DFT results

Pb3SeTe2 [Pmmn]
functional: DFT (PBEsol)
cell volume (Z = 2): 381.0 Å³

ZrPdS4 [P2/m]
functional: DFT-LDA
cell volume V (6 atoms): 111.3 Å³
volume per atom: 18.56 Å³

InAl3As4 [P-43m]
functional: BEEF-vdW
unit cell volume: 201.0 Å³
number of atoms in the cell: 8

Pd3AuH [Pm-3m]
functional: r2SCAN meta-GGA
unit-cell volume (5 atoms): 64.65 Å³

CaNi2As2 [I4/mmm]
functional: SevenNet-0 (machine-learned potential)
cell volume: 166.8 Å³
number of atoms in the cell: 10
volume per atom: 16.68 Å³

Pt2Ni3Cu [P4/mmm]
functional: EAM (force field)
conventional cell volume: 72.66 Å³
number of atoms in the cell: 6

MgCdZn3S5 [R3m]
functional: PW91
cell volume (hexagonal axes): 665.9 Å³
number of atoms in the cell: 30
volume per atom: 22.20 Å³

Au3NbSe3Te [R3m]
functional: vdW-DF
unit cell volume (hexagonal axes, 24 atoms): 773.2 Å³
volume per atom: 32.22 Å³

SrBeS2 [I-42d]
functional: r2SCAN meta-GGA
conventional cell volume: 323.8 Å³
number of formula units Z: 4

CaV5O7 [P21/c]
functional: r2SCAN+U
unit-cell volume: 540.8 Å³
number of formula units Z: 4

CrPd2PtNi4 [P4/mmm]
functional: DFT-LDA
remark: not the ground state
unit cell volume (8 atoms): 94.76 Å³

Sr2Li2MgO2Se2 [I4/mmm]
functional: r2SCAN meta-GGA
volume of the unit cell (18 atoms): 313.7 Å³
volume per atom: 17.43 Å³

Zn2SnGeO6 [C2/m]
functional: DFT-LDA
unit-cell volume: 223.4 Å³
number of formula units Z: 2

ScZrBi [Pmmn]
functional: DFT (PBE)
cell volume V (12 atoms): 287.9 Å³

CoAgCu [P3m1]
functional: DFT (PBEsol)
remark: not the ground state
unit cell volume: 38.89 Å³
number of formula units Z: 1

EuClF [P4/nmm]
functional: r2SCAN meta-GGA
unit cell volume: 130.0 Å³
number of atoms in the cell: 6

CsBiP2S6 [P-1]
functional: r2SCAN+rVV10
volume of the unit cell: 537.6 Å³
number of formula units Z: 2

Li6Ni3Fe5CrO15 [C2/c]
functional: r2SCAN+U
volume of the unit cell (120 atoms): 1067 Å³

TiVF6 [Fm-3m]
functional: r2SCANh
unit cell volume (Z = 4): 474.6 Å³
volume per atom: 14.83 Å³

CaH [P4/nmm]
functional: rev-vdW-DF2
conventional cell volume: 81.72 Å³
number of atoms in the cell: 4
volume per atom: 20.43 Å³

CoSe [P63/mmc]
functional: DFT (PBEsol)
volume of the unit cell (Z = 2): 55.55 Å³

YPt2Ni [P4/mmm]
functional: r2SCAN meta-GGA
volume of the conventional unit cell (Z = 1): 65.24 Å³

SrCu3Cr4O12 [Im-3]
functional: r2SCAN+U
volume of the conventional unit cell (Z = 2): 386.0 Å³

LiAl2RuO6 [R3]
functional: r2SCAN meta-GGA
volume of the unit cell (hexagonal axes, Z = 3): 275.1 Å³
volume per atom: 9.170 Å³

Hf3Pt2CoAl3 [P-62m]
functional: DFT (PBEsol)
unit-cell volume (Z = 1): 148.0 Å³

Ti2TaAlIr4Co8 [Fmm2]
functional: DFT (PBEsol)
volume of the unit cell: 779.3 Å³
number of formula units Z: 4

In3GaAs2Sb2 [Amm2]
functional: HSE06 hybrid DFT
unit cell volume: 483.2 Å³
number of atoms in the cell: 16

LiTiNS [Pmmn]
functional: r2SCAN+rVV10
volume of the unit cell: 109.0 Å³
number of atoms in the cell: 8

Lu4Cu6S9 [P-1]
functional: r2SCAN meta-GGA
unit cell volume (19 atoms): 356.1 Å³
volume per atom: 18.74 Å³

BaCu2O2 [I41/amd]
functional: r2SCAN+U+rVV10
cell volume V: 323.0 Å³
number of atoms in the cell: 20

Mg8SeSTe6 [Pm]
functional: r2SCAN+D3(BJ)
unit-cell volume: 490.4 Å³
number of formula units Z: 1

MnFe2Co [F-43m]
functional: r2SCAN meta-GGA
unit cell volume (Z = 4): 191.7 Å³